Al2 Ca3 Si4 (space group C2/m) was studied in r2SCAN, where its elastic constant C46 equals -1.2 GPa. Au1 La3 Te2 (space group C2/m) was studied in r²SCAN+rVV10, where its elastic constant C46 equals 9.7 GPa. Sc5MgAl6 (space group Immm) was studied in r2SCAN, where its elastic constant C11 equals 174 GPa, its elastic constant C12 equals 72.3 GPa, its elastic constant C13 equals -13.0 GPa, its elastic constant C22 equals 86.2 GPa, its elastic constant C23 equals 71.3 GPa and its elastic constant C33 equals 177 GPa. Within r²SCAN+U, Li2 O9 S2 V1 (space group I4cm) is found to have an elastic constant C11 of 124 GPa, an elastic constant C12 of 57.6 GPa, an elastic constant C13 of 20.8 GPa, an elastic constant C33 of 43.7 GPa, an elastic constant C44 of 14.1 GPa and an elastic constant C66 of 69.2 GPa.